Simulation summary

Compound; Space group; Case; measured; Theory; Computed VBM–CBM gap [eV]
CaPd6Bi; P4/mmm; -; -; r²SCAN; 0.00
Y2AuMg; Fm-3m; +1% (111) biaxial strain; -; HSE; 0.00
Bi12In19IrO48; R-3; -; -; r2SCANh; 2.44
cesium telluride (Cs2Te); Pnma; -; band gap = 3.3 eV; G0W0 with spin-orbit coupling; 3.40
K2TaF6; P4_2/mnm; -; -; HSE; 2.05
Ca2Zr2N2S3; C2/m; -; -; r²SCAN; 2.21
CaAl2O4; P6322; -; -; DD-RSH-CAM; 7.06
V3IrN; Cmcm; -; -; r²SCAN; 0.00
CdZnTe2; R3m; -; -; HISS; 2.04
Mn5Cr(PO4)6; P1; -; -; HSE; 2.05
Li4CdN2; C2/m; +2.4% biaxial strain in the (0001) plane, other dimensions held; -; PBE0-1/3; 2.83
germanium monoxide (GeO); P2_12_12_1; -; -; HSE; 1.64